Simulation summary

We ran HSE06 on K2 Np1 O12 W3 (space group R-3m, #166) and found that its theoretical min. direct gap is 2.46 eV.